Within r²SCAN, triclinic Ca₂MnN₃ (#2) is found to have a single-crystal elastic constant C11 of 135 GPa, a single-crystal elastic constant C12 of 63.4 GPa, a single-crystal elastic constant C13 of 70.5 GPa, a single-crystal elastic constant C22 of 232 GPa, a single-crystal elastic constant C23 of 72.0 GPa and a single-crystal elastic constant C33 of 214 GPa. tetragonal Ru₂AlSi (#123) was studied in r²SCAN, where its single-crystal elastic constant C11 equals 469 GPa, its single-crystal elastic constant C12 equals 152 GPa, its single-crystal elastic constant C13 equals 149 GPa, its single-crystal elastic constant C33 equals 437 GPa, its single-crystal elastic constant C44 equals 123 GPa and its single-crystal elastic constant C66 equals 130 GPa. Within r2SCAN+U, Ti3O4 (Fmm2) is found to have a single-crystal elastic constant C11 of 370 GPa, a single-crystal elastic constant C12 of 84.8 GPa, a single-crystal elastic constant C13 of 175 GPa, a single-crystal elastic constant C22 of 468 GPa, a single-crystal elastic constant C23 of 55.3 GPa and a single-crystal elastic constant C33 of 294 GPa. BaZrGe2O7 (C2) was studied in r²SCAN, where its single-crystal elastic constant C44 equals 77.5 GPa, its single-crystal elastic constant C55 equals 72.0 GPa, its single-crystal elastic constant C66 equals 41.5 GPa, its single-crystal elastic constant C15 equals -1.3 GPa, its single-crystal elastic constant C25 equals 36.7 GPa and its single-crystal elastic constant C35 equals 18.3 GPa. monoclinic Sr₂Pt₂In (#15) was studied in r²SCAN, where its single-crystal elastic constant C44 equals 27.5 GPa, its single-crystal elastic constant C55 equals 34.4 GPa, its single-crystal elastic constant C66 equals 31.5 GPa, its single-crystal elastic constant C15 equals -9.6 GPa, its single-crystal elastic constant C25 equals 1.6 GPa and its single-crystal elastic constant C35 equals -6.1 GPa. Within r²SCAN, YRuCu (Imma) is found to have a single-crystal elastic constant C44 of 66.7 GPa, a single-crystal elastic constant C55 of 58.4 GPa and a single-crystal elastic constant C66 of 34.1 GPa. Within r²SCAN, orthorhombic Sc₃NiRu₂ (#65) is found to have a single-crystal elastic constant C11 of 224 GPa, a single-crystal elastic constant C12 of 110 GPa, a single-crystal elastic constant C13 of 83.9 GPa, a single-crystal elastic constant C22 of 222 GPa, a single-crystal elastic constant C23 of 87.3 GPa and a single-crystal elastic constant C33 of 253 GPa. V4CN (P21/c) was studied in r²SCAN, where its single-crystal elastic constant C11 equals 494 GPa, its single-crystal elastic constant C12 equals 154 GPa, its single-crystal elastic constant C13 equals 152 GPa, its single-crystal elastic constant C22 equals 461 GPa, its single-crystal elastic constant C23 equals 162 GPa and its single-crystal elastic constant C33 equals 493 GPa. Within r²SCAN, tetragonal Ca₂Ni₇AlP₃ (#119) is found to have a single-crystal elastic constant C11 of 242 GPa, a single-crystal elastic constant C12 of 57.0 GPa, a single-crystal elastic constant C13 of 116 GPa, a single-crystal elastic constant C33 of 216 GPa, a single-crystal elastic constant C44 of 78.9 GPa and a single-crystal elastic constant C66 of 35.5 GPa. Within r²SCAN, monoclinic ZrTiO₄ (#14) is found to have a single-crystal elastic constant C46 of -45.2 GPa. tetragonal Y₂Cu₂O₂TeSe (#99) was studied in r²SCAN, where its single-crystal elastic constant C11 equals 181 GPa, its single-crystal elastic constant C12 equals 47.1 GPa, its single-crystal elastic constant C13 equals 56.1 GPa, its single-crystal elastic constant C33 equals 113 GPa, its single-crystal elastic constant C44 equals 22.1 GPa and its single-crystal elastic constant C66 equals 44.0 GPa. Within r²SCAN, Sc2GaGe (P21/m) is found to have a single-crystal elastic constant C44 of 89.4 GPa, a single-crystal elastic constant C55 of 61.0 GPa, a single-crystal elastic constant C66 of 54.6 GPa, a single-crystal elastic constant C15 of -16.9 GPa, a single-crystal elastic constant C25 of 9.0 GPa and a single-crystal elastic constant C35 of 0.3 GPa. monoclinic Sc₃Hf₂ZrN₆ (#12) was studied in r²SCAN, where its single-crystal elastic constant C46 equals 10.0 GPa. Within r²SCAN, monoclinic Ge₂OF₅ (#12) is found to have a single-crystal elastic constant C44 of 26.8 GPa, a single-crystal elastic constant C55 of 24.2 GPa, a single-crystal elastic constant C66 of 21.5 GPa, a single-crystal elastic constant C15 of 24.7 GPa, a single-crystal elastic constant C25 of 1.5 GPa and a single-crystal elastic constant C35 of 3.8 GPa. Within r²SCAN, Ag3AuF12 (P-1) is found to have a single-crystal elastic constant C44 of 8.7 GPa, a single-crystal elastic constant C55 of 5.9 GPa, a single-crystal elastic constant C66 of 18.6 GPa, a single-crystal elastic constant C14 of 1.4 GPa, a single-crystal elastic constant C15 of -2.5 GPa and a single-crystal elastic constant C16 of 0.3 GPa. Within r²SCAN, tetragonal ZrPd₈ (#139) is found to have a single-crystal elastic constant C11 of 285 GPa, a single-crystal elastic constant C12 of 102 GPa, a single-crystal elastic constant C13 of 160 GPa, a single-crystal elastic constant C33 of 222 GPa, a single-crystal elastic constant C44 of 87.9 GPa and a single-crystal elastic constant C66 of 29.4 GPa. Within r²SCAN, orthorhombic Ca₂Pd₂Au (#71) is found to have a single-crystal elastic constant C44 of 18.4 GPa, a single-crystal elastic constant C55 of 17.6 GPa and a single-crystal elastic constant C66 of 38.3 GPa. Within r2SCAN+rVV10, 1T'-WTe₂ (#11) is found to have a single-crystal elastic constant C46 of -0.8 GPa. Within r2SCAN+rVV10, triclinic C₂₆H₂₉HgNO₃ (#1) is found to have a single-crystal elastic constant C24 of -1.1 GPa, a single-crystal elastic constant C25 of -0.6 GPa, a single-crystal elastic constant C26 of 2.2 GPa, a single-crystal elastic constant C34 of -1.8 GPa, a single-crystal elastic constant C35 of 4.7 GPa and a single-crystal elastic constant C36 of -1.5 GPa. orthorhombic Mg₅Rh₆As (#71) was studied in r²SCAN, where its single-crystal elastic constant C11 equals 252 GPa, its single-crystal elastic constant C12 equals 89.3 GPa, its single-crystal elastic constant C13 equals 80.4 GPa, its single-crystal elastic constant C22 equals 226 GPa, its single-crystal elastic constant C23 equals 96.8 GPa and its single-crystal elastic constant C33 equals 250 GPa. Within r²SCAN, monoclinic BaP₄O₁₁ (#14) is found to have a single-crystal elastic constant C46 of 1.5 GPa. Within r²SCAN, Ag2CdSiSeS3 (Cm) is found to have a single-crystal elastic constant C44 of 21.6 GPa, a single-crystal elastic constant C55 of 17.5 GPa, a single-crystal elastic constant C66 of 10.6 GPa, a single-crystal elastic constant C15 of 0.0 GPa, a single-crystal elastic constant C25 of 1.3 GPa and a single-crystal elastic constant C35 of 1.4 GPa. La2ZrS5 (Pnma) was studied in r²SCAN, where its single-crystal elastic constant C44 equals 55.4 GPa, its single-crystal elastic constant C55 equals 29.9 GPa and its single-crystal elastic constant C66 equals 51.3 GPa. monoclinic Nd₂SiO₅ (#14) was studied in r²SCAN, where its single-crystal elastic constant C44 equals 81.7 GPa, its single-crystal elastic constant C55 equals 76.2 GPa, its single-crystal elastic constant C66 equals 73.3 GPa, its single-crystal elastic constant C15 equals -1.6 GPa, its single-crystal elastic constant C25 equals 17.5 GPa and its single-crystal elastic constant C35 equals 2.4 GPa. scheelite HoVO₄ was studied in r²SCAN, where its single-crystal elastic constant C11 equals 272 GPa, its single-crystal elastic constant C12 equals 134 GPa, its single-crystal elastic constant C13 equals 108 GPa, its single-crystal elastic constant C33 equals 236 GPa, its single-crystal elastic constant C44 equals 63.8 GPa and its single-crystal elastic constant C66 equals 78.8 GPa. InAl2As3 (Cc) was studied in r2SCAN+rVV10, where its single-crystal elastic constant C11 equals 131 GPa, its single-crystal elastic constant C12 equals 45.9 GPa, its single-crystal elastic constant C13 equals 37.4 GPa, its single-crystal elastic constant C22 equals 131 GPa, its single-crystal elastic constant C23 equals 37.4 GPa and its single-crystal elastic constant C33 equals 139 GPa. Ca4Mn3O3(BO3)3(CO3) (P63) was studied in r2SCAN+U, where its single-crystal elastic constant C11 equals 198 GPa, its single-crystal elastic constant C12 equals 78.1 GPa, its single-crystal elastic constant C13 equals 68.4 GPa, its single-crystal elastic constant C33 equals 197 GPa and its single-crystal elastic constant C44 equals 66.7 GPa. orthorhombic Hf₄InSn (#65) was studied in r²SCAN (remark: elastically unstable), where its single-crystal elastic constant C11 equals 204 GPa, its single-crystal elastic constant C12 equals 90.9 GPa, its single-crystal elastic constant C13 equals 58.6 GPa, its single-crystal elastic constant C22 equals 159 GPa, its single-crystal elastic constant C23 equals 91.6 GPa and its single-crystal elastic constant C33 equals 205 GPa. tetragonal Ni₆AlSn (#123) was studied in r²SCAN, where its single-crystal elastic constant C11 equals 273 GPa, its single-crystal elastic constant C12 equals 153 GPa, its single-crystal elastic constant C13 equals 155 GPa, its single-crystal elastic constant C33 equals 260 GPa, its single-crystal elastic constant C44 equals 125 GPa and its single-crystal elastic constant C66 equals 128 GPa. rhombohedral SrRu(BO₃)₂ (#148) was studied in r²SCAN, where its single-crystal elastic constant C11 equals 251 GPa, its single-crystal elastic constant C12 equals 97.3 GPa, its single-crystal elastic constant C13 equals 89.2 GPa, its single-crystal elastic constant C33 equals 125 GPa, its single-crystal elastic constant C44 equals 40.2 GPa and its single-crystal elastic constant C14 equals 23.8 GPa. Within r²SCAN, orthorhombic PrNiIn₄ (#63) is found to have a single-crystal elastic constant C11 of 122 GPa, a single-crystal elastic constant C12 of 42.5 GPa, a single-crystal elastic constant C13 of 62.3 GPa, a single-crystal elastic constant C22 of 122 GPa, a single-crystal elastic constant C23 of 51.8 GPa and a single-crystal elastic constant C33 of 107 GPa. PuPO4 (P21/c) was studied in r²SCAN, where its single-crystal elastic constant C11 equals 263 GPa, its single-crystal elastic constant C12 equals 70.3 GPa, its single-crystal elastic constant C13 equals 75.9 GPa, its single-crystal elastic constant C22 equals 205 GPa, its single-crystal elastic constant C23 equals 67.0 GPa and its single-crystal elastic constant C33 equals 203 GPa.